DFT results

formula  symmetry  method  result
ThNi2Al3  P6/mmm  r2SCAN  Th 6d PDOS at E$_{F}$ (states/eV/Th atom) 0.49; Th 5f PDOS at E$_{F}$ (states/eV/Th atom) 0.20; Ni 3d PDOS at E$_{F}$ (states/eV/Ni atom) 0.39; Al 3p PDOS at E$_{F}$ (states/eV/Al atom) 0.27
vacancy-ordered double perovskite Cs2TeBr6  Fm-3m  PBEsol  lowest zone-center optical phonon frequency (negative if imaginary) 28.59 cm^-1